Simulation summary

Formula; Symmetry; Case; Method; Remark; Result
LaPdSbO6; P312, #149; N_{O}; r2SCAN with HSE06 band edges; -; "zero-phonon line (ZPL) for hole capture at q = -1 2.50 eV; reorganisation energy λ for hole capture by a centre of charge -1 0.78 eV; average vibrational quantum for hole capture by a center of charge -1 49 meV; S (Huang–Rhys, lower bound) for h⁺ capture at q = -1 16.0; crossing-point barrier for nonradiative multiphonon hole capture by the center in charge state -1 0.95 eV; emission peak energy for radiative hole capture in charge state -1 1.72 eV"
Zn4SeS3; P-43m; interstitial S; HSE06 hybrid DFT; -; "0–0 transition energy for electron capture starting from charge state +1 2.63 eV; structural relaxation energy after a defect of charge +1 captures an electron 0.47 eV; mean phonon energy ħω for electron capture at q = +1 39 meV; lower bound to the Huang-Rhys S factor for electron capture at a centre in charge state +1 12.2; classical activation energy for non-radiative electron capture by a centre of charge +1 2.48 eV; vertical emission energy for radiative electron capture by the +1 state 2.16 eV"
Mg3ZnO4; P4/mmm; interstitial O; r2SCAN with HSE06 band edges; further charges may be stable; "zero-phonon line (ZPL) for hole capture at q = -2 3.56 eV; reorganisation energy λ for hole capture by a centre of charge -2 1.72 eV; average vibrational quantum for hole capture by a center of charge -2 31 meV; S (Huang–Rhys, lower bound) for h⁺ capture at q = -2 55.9; crossing-point barrier for nonradiative multiphonon hole capture by the center in charge state -2 0.49 eV; emission peak energy for radiative hole capture in charge state -2 1.84 eV"
ilmenite-type TiSnO3; R-3, #148; Nb_{Ti}; r2SCAN+rVV10 with HSE06 band edges; -; "zero-phonon line (ZPL) for hole capture at q = 0 1.08 eV; reorganisation energy λ for hole capture by a centre of charge 0 0.85 eV; average vibrational quantum for hole capture by a center of charge 0 63 meV; S (Huang–Rhys, lower bound) for h⁺ capture at q = 0 13.5"
BiRhSe; P2_13, #198; Va_{Se}; r2SCAN with HSE06 band edges; further charges may be stable; "0–0 transition energy for electron capture starting from charge state +2 0.47 eV; structural relaxation energy after a defect of charge +2 captures an electron 0.05 eV; vertical emission energy for radiative electron capture by the +2 state 0.41 eV; emission bandwidth at room temperature for electron capture by a center of charge +2 0.12 eV"
CuNbO3; C2/m; Cu vacancy, site 4g at 0 0.15 0; r2SCAN with HSE06 band edges; further charges may be stable; "0–0 transition energy for electron capture starting from charge state 0 1.70 eV; structural relaxation energy after a defect of charge 0 captures an electron 0.36 eV; mean phonon energy ħω for electron capture at q = 0 62 meV; lower bound to the Huang-Rhys S factor for electron capture at a centre in charge state 0 5.8; classical activation energy for non-radiative electron capture by a centre of charge 0 1.26 eV; vertical emission energy for radiative electron capture by the 0 state 1.34 eV"
lithium hexatitanate; C2/m, #12; Va_{Ti}, site 4i at 0.23 0 0.77; r2SCAN with HSE06 band edges; further charges may be stable; "0–0 transition energy for electron capture starting from charge state -1 2.35 eV; structural relaxation energy after a defect of charge -1 captures an electron 1.47 eV; mean phonon energy ħω for electron capture at q = -1 81 meV; lower bound to the Huang-Rhys S factor for electron capture at a centre in charge state -1 18.3; classical activation energy for non-radiative electron capture by a centre of charge -1 0.13 eV; vertical emission energy for radiative electron capture by the -1 state 0.88 eV"
BaHfF6; Cmme; interstitial F; r2SCAN with HSE06 band edges; -; "0–0 transition energy for electron capture starting from charge state 0 7.09 eV; structural relaxation energy after a defect of charge 0 captures an electron 2.59 eV; mean phonon energy ħω for electron capture at q = 0 53 meV; lower bound to the Huang-Rhys S factor for electron capture at a centre in charge state 0 48.7; classical activation energy for non-radiative electron capture by a centre of charge 0 1.96 eV; vertical emission energy for radiative electron capture by the 0 state 4.50 eV"
calcite-type scandium borate; -; Sc_{i}; r2SCAN with HSE06 band edges; -; "zero-phonon line (ZPL) for hole capture at q = +2 4.34 eV; reorganisation energy λ for hole capture by a centre of charge +2 1.09 eV; average vibrational quantum for hole capture by a center of charge +2 76 meV; S (Huang–Rhys, lower bound) for h⁺ capture at q = +2 14.3; crossing-point barrier for nonradiative multiphonon hole capture by the center in charge state +2 2.42 eV; emission peak energy for radiative hole capture in charge state +2 3.25 eV"
HP2-silicon disulfide; -; B_{Si}, site 4e at 0.06 0.14 0.34; r2SCAN with HSE06 band edges; further charges may be stable; "0–0 transition energy for electron capture starting from charge state 0 2.70 eV; structural relaxation energy after a defect of charge 0 captures an electron 0.50 eV; mean phonon energy ħω for electron capture at q = 0 50 meV; lower bound to the Huang-Rhys S factor for electron capture at a centre in charge state 0 9.9; classical activation energy for non-radiative electron capture by a centre of charge 0 2.44 eV; vertical emission energy for radiative electron capture by the 0 state 2.21 eV"
monoclinic lanthanum dititanate; -; F_{O}, site 2a at 0.4 0.76 0.06; r2SCAN with HSE06 band edges; further charges may be stable; "zero-phonon line (ZPL) for hole capture at q = 0 3.99 eV; reorganisation energy λ for hole capture by a centre of charge 0 0.76 eV; average vibrational quantum for hole capture by a center of charge 0 78 meV; S (Huang–Rhys, lower bound) for h⁺ capture at q = 0 9.7; crossing-point barrier for nonradiative multiphonon hole capture by the center in charge state 0 3.44 eV; emission peak energy for radiative hole capture in charge state 0 3.23 eV"
CsNbB2O6; Pmn2_1, #31; Ba_{Cs}; r2SCAN with HSE06 band edges; further charges may be stable; "zero-phonon line (ZPL) for hole capture at q = 0 3.93 eV; reorganisation energy λ for hole capture by a centre of charge 0 1.02 eV; average vibrational quantum for hole capture by a center of charge 0 99 meV; crossing-point barrier for nonradiative multiphonon hole capture by the center in charge state 0 2.08 eV; emission peak energy for radiative hole capture in charge state 0 2.91 eV; full width at half maximum of the emission band at room temperature for hole capture at charge 0 0.76 eV"
fergusonite yttrium tantalate; C2/c, #15; Ta_{Y}; r2SCAN with HSE06 band edges; -; "zero-phonon line (ZPL) for hole capture at q = +1 3.98 eV; reorganisation energy λ for hole capture by a centre of charge +1 0.94 eV; average vibrational quantum for hole capture by a center of charge +1 73 meV; S (Huang–Rhys, lower bound) for h⁺ capture at q = +1 12.9; crossing-point barrier for nonradiative multiphonon hole capture by the center in charge state +1 2.46 eV; emission peak energy for radiative hole capture in charge state +1 3.04 eV"
ferroelectric orthorhombic zirconium oxide; -; Cu_{i}; HSE06 hybrid DFT; further charges may be stable; "0–0 transition energy for electron capture starting from charge state +2 3.41 eV; structural relaxation energy after a defect of charge +2 captures an electron 1.25 eV; vertical emission energy for radiative electron capture by the +2 state 2.16 eV; emission bandwidth at room temperature for electron capture by a center of charge +2 0.74 eV"
orthorhombic tin(II) selenide; Pnma, #62; Sn_{Se}; r2SCAN+rVV10 with HSE06 band edges; further charges may be stable; "0–0 transition energy for electron capture starting from charge state +4 0.57 eV; structural relaxation energy after a defect of charge +4 captures an electron 0.16 eV; mean phonon energy ħω for electron capture at q = +4 12 meV; lower bound to the Huang-Rhys S factor for electron capture at a centre in charge state +4 13.4; classical activation energy for non-radiative electron capture by a centre of charge +4 0.26 eV; vertical emission energy for radiative electron capture by the +4 state 0.41 eV"
Ca2ZrTiSi2O10; P-1, #2; P_{Si}; r2SCAN with HSE06 band edges; further charges may be stable; "zero-phonon line (ZPL) for hole capture at q = 0 3.85 eV; reorganisation energy λ for hole capture by a centre of charge 0 0.97 eV; average vibrational quantum for hole capture by a center of charge 0 86 meV; S (Huang–Rhys, lower bound) for h⁺ capture at q = 0 11.3; crossing-point barrier for nonradiative multiphonon hole capture by the center in charge state 0 2.12 eV; emission peak energy for radiative hole capture in charge state 0 2.87 eV"